Within HSE06, FeHfPd6 (P4/mmm, tetragonal) (biaxially strained by -2.4% in the (001) plane, cell otherwise fixed) is found to have a magnetic moment of 0.56 μB per atom.
Ba6NPd2 (P21/c, monoclinic) was studied in r2SCAN, where its magnetic moment equals 0.03 μB per atom.
Within r2SCAN, Co6Ge2Si (Amm2) is found to have a magnetic moment of 0.00 μB per atom.
CoPtRhW (Ama2, orthorhombic) (1:1 superlattice) was studied in HSE06, where its magnetic moment equals 0.42 μB per atom.
Within r2SCAN+rVV10, BiOTi2 (P21/m, monoclinic) is found to have a magnetic moment of 0.00 μB per atom.
Within vdW-DF-cx, F8InNi2 (C2/m, monoclinic) (in the unit cell of Pd2InF8) is found to have a magnetic moment of 0.27 μB per atom.
Within optB88-vdW, Cr5Ti3 (Im-3m, cubic) (remark: doubtful) is found to have a magnetic moment of 0.28 μB per atom.
Mn2SiO4 (Pnma) was studied in r2SCAN (remark: in its own antiferromagnetic order), where its magnetic moment equals 0.00 μB per atom.
In3NbS6 (P1) was studied in r2SCAN+rVV10 (remark: the magnetic order is undecided), where its magnetic moment equals 0.00 μB per atom.
As measured, BiFeO3 (perovskite) has a saturation moment per atom of 0.01 μB (in a saturating field, 5 K, weak ferromagnetism of canted antiferromagnet, epitaxial film, SQUID magnetometry). Within r2SCAN, rhombohedral BiFeO3 is found to have a magnetic moment of 0.00 μB per atom.
Within r2SCAN, NbSi2Zr (P21/m, monoclinic) is found to have a magnetic moment of 0.00 μB per atom.
Within HSE06, FeO (P42/mmc, tetragonal) (in the unit cell of CuO) is found to have a magnetic moment of 2.00 μB per atom.
Na3Cu2SbO6 (C2/m) was studied in r2SCAN, where its magnetic moment equals 0.00 μB per atom.
Within HSE06, Br3Fe (R-3, rhombohedral) (P = 2 GPa) is found to have a magnetic moment of 0.00 μB per atom.
Within r2SCAN, HfMnPd (I4mm, tetragonal) is found to have a magnetic moment of 0.00 μB per atom.
Co2CuLi2O6 (C2/m, monoclinic) was studied in r2SCAN+U, where its magnetic moment equals 0.00 μB per atom.
MnNa2Se4U (P2/m, monoclinic) was studied in r2SCAN, where its magnetic moment equals 0.88 μB per atom.
Within r2SCAN, Zr3CoAl2C (Fd-3m) is found to have a magnetic moment of 0.00 μB per atom.
CaGdAl4 (F-43m) was studied in r2SCAN, where its magnetic moment equals 0.00 μB per atom.
spinel N4Zr3 was studied in r2SCANh, where its magnetic moment equals 0.00 μB per atom.
Within r2SCAN+U, IrNiO6Sb (P42nm, tetragonal) is found to have a magnetic moment of 0.00 μB per atom.
Ag2Ca4CoCuN2 (I4/mmm, tetragonal) was studied in optB88-vdW+SOC, where its magnetic moment equals 0.13 μB per atom.
AlCoGe (P4/nmm, tetragonal) was studied in r2SCAN, where its magnetic moment equals 0.00 μB per atom.
La2O9Ti3 (C2/m, monoclinic) was studied in r2SCAN+rVV10, where its magnetic moment equals 0.00 μB per atom.